DFT results

Formula; Space group; Method; Remark; Pugh ratio (K/G); Longitudinal sound velocity [km/s]; vt [km/s]; vm [km/s]; Debye characteristic temperature [K]; κph,min [W/(m K)]
Sc2Ni2Rh4C; I4/mmm; r2SCAN; metallic, and in good metals electrons carry most of the heat; 2.36; 6.02; 3.13; 3.51; 442; 1.2
monoclinic InGa2As3; Cc, monoclinic; r2SCAN+rVV10; -; 1.73; 4.73; 2.70; 3.00; 309; 0.67
monoclinic AgAlSn; P21/m, monoclinic; r2SCAN; metallic, and in good metals electrons carry most of the heat; 3.34; 3.69; 1.71; 1.92; 210; 0.53
tetragonal PtCuAgAu; P4mm, tetragonal; r2SCAN; metallic, and in good metals electrons carry most of the heat; 3.61; 3.82; 1.72; 1.94; 232; 0.65